Computed values

At the DFT (r2SCAN) level, LaNi2S4 (space group I41/a) shows an elastic constant C11 of 96.11 GPa, an elastic constant C12 of 54.74 GPa, an elastic constant C13 of 68.25 GPa, an elastic constant C33 of 208.2 GPa, an elastic constant C44 of 19.21 GPa and a largest spin moment on one atom of 0.446 μB.
At the DFT (r2SCAN) level, CaLa2O4 (space group Fd-3m, no. 227) (in the unit cell of CaLu2O4) shows an elastic constant C11 of 191.2 GPa, an elastic constant C12 of 230.1 GPa and an elastic constant C44 of 14.12 GPa.
At the optB88-vdW level, paraelectric antimony sulfide iodide shows an elastic constant C11 of 30.4 GPa and an elastic constant C13 of 10.4 GPa.
At the DFT-PBEsol level, Ti8Re (space group I4/mmm) (remark: doubtful: the cell is unstable against strain in DFT) shows an elastic constant C11 of -175.1 GPa, an elastic constant C12 of 440.3 GPa, an elastic constant C13 of 106.7 GPa, an elastic constant C33 of 180.9 GPa and an elastic constant C44 of 46.56 GPa.
According to MS2, BRe3 (space group Cmcm, no. 63) (remark: from a calculation that gave no moduli) has an elastic constant C11 of 634 GPa, an elastic constant C12 of 291 GPa, an elastic constant C13 of 280 GPa, an elastic constant C33 of 603 GPa, an elastic constant C44 of -43.4 GPa and an elastic constant C66 of 251 GPa.
At the vdW-DF-cx level, Cl3Cs (space group R-3m, no. 166) (remark: doubtful: it relaxed to a cell whose proportions differ from the given one's by over 8%) shows an elastic constant C11 of 14.28 GPa, an elastic constant C12 of 9.66 GPa, an elastic constant C13 of 7.30 GPa, an elastic constant C33 of 6.37 GPa and an elastic constant C44 of -2.21 GPa.
At the PET-OMat-S (machine-learned potential) level, AuInSb2 (space group P4/mmm, no. 123) shows an elastic constant C11 of 44.38 GPa, an elastic constant C12 of 38.52 GPa, an elastic constant C13 of 34.42 GPa, an elastic constant C33 of 57.24 GPa and an elastic constant C44 of -70.64 GPa.
According to revPBE, alpha-arsenic tritelluride (space group C2/m, no. 12) (remark: it relaxed far from the starting structure; from a calculation that gave no moduli) has an elastic constant C11 of 0.2 GPa, an elastic constant C12 of 0.2 GPa, an elastic constant C13 of 0.2 GPa, an elastic constant C33 of 13.8 GPa, an elastic constant C44 of 14.3 GPa and an elastic constant C66 of 0.1 GPa.